Computed values

C18H15Cl2N3O2 [P-1] | r2SCAN+rVV10 | C 2p orbital occupancy per atom 2.7 | C 2p-band center vs. VBM (occupied states) -5.17 eV | H 1s orbital occupancy per atom 0.6 | H 1s-band center vs. VBM (occupied states) -5.81 eV | O 2p orbital occupancy per atom 4.6 | O 2p-band center vs. VBM (occupied states) -3.93 eV
rubidium cadmium bromide [Pnma] | r2SCAN+rVV10 | Rb 4p orbital occupancy per atom 6.0 | Rb 4p-band center vs. VBM (occupied states) -9.03 eV | Cd 4d orbital occupancy per atom 10 | Cd 4d-band center vs. VBM (occupied states) -7.00 eV | Br 4p orbital occupancy per atom 5.7 | Br 4p-band center vs. VBM (occupied states) -1.19 eV
Ag3CuCl4 [I-42m] | r2SCAN+rVV10 | Ag 4d orbital occupancy per atom 9.9 | Ag 4d-band center vs. VBM (occupied states) -3.27 eV | Cu 3d orbital occupancy per atom 9.8 | Cu 3d-band center vs. VBM (occupied states) -0.94 eV | Cl 3p orbital occupancy per atom 5.6 | Cl 3p-band center vs. VBM (occupied states) -4.50 eV
Rb3CrPu2Te6 [C2/m] | r2SCAN+rVV10 | Rb 4p orbital occupancy per atom 6.0 | Rb 4p-band center vs. VBM (occupied states) -11.59 eV | Cr 3d orbital occupancy per atom 4.7 | Cr 3d-band center vs. VBM (occupied states) -2.06 eV | Pu 6d orbital occupancy per atom 2.1 | Pu 5f orbital occupancy per atom 5.4
YMg2Ga4 [C2/c] | r²SCAN | Y 4d orbital occupancy per atom 2.0 | Y 4d-band center vs. EF (occupied states) -2.35 eV | Ga 4s orbital occupancy per atom 1.2 | Ga 4s-band center vs. EF (occupied states) -6.52 eV | Ga 4p orbital occupancy per atom 2.6 | Ga 4p-band center vs. EF (occupied states) -2.95 eV
Y3ONS2 [C2/m] | r²SCAN | S 3p orbital occupancy per atom 4.8 | S 3p-band center vs. VBM (occupied states) -2.08 eV
Pt5SnSi [P4/mmm] | r²SCAN | Pt 5d orbital occupancy per atom 9.1 | Pt 5d-band center vs. EF (occupied states) -3.64 eV | Sn 5s orbital occupancy per atom 1.4 | Sn 5s-band center vs. EF (occupied states) -8.38 eV | Sn 5p orbital occupancy per atom 2.5 | Sn 5p-band center vs. EF (occupied states) -5.27 eV
LaMn4Ga8 [I4/mmm] | r²SCAN | La 5d orbital occupancy per atom 2.4 | La 5d-band center vs. EF (occupied states) -2.76 eV | La 4f orbital occupancy per atom 0.2 | La 4f-band center vs. EF (occupied states) -1.69 eV | Mn 3d orbital occupancy per atom 5.7 | Mn 3d-band center vs. EF (occupied states) -2.78 eV